compound; symmetry; case; theory; remark; result
orthorhombic Co7Ni8Ga; No. 65; -; DFT-r2SCAN; -; E_form -0.02 eV/atom
cubic RhInBi; No. 216; -; DFT-r2SCAN; -; "imaginary part of the interband dielectric function at 0.5 eV 34; imaginary part of the interband dielectric function at 0.75 eV 18; imaginary part of the interband dielectric function at 1 eV 20; imaginary part of the interband dielectric function at 1.25 eV 25; imaginary part of the interband dielectric function at 1.5 eV 23; imaginary part of the interband dielectric function at 2 eV 24"
triclinic NiNb7V7AsO32; No. 1; -; r2SCAN+U; -; E_form -2.63 eV/atom
monoclinic sodium orthothioborate; No. 15; neutral B monovacancy, 28-atom supercell; vdW-DF-cx; doubtful; calculated widest DOS gap near the Fermi level EF 1.001 eV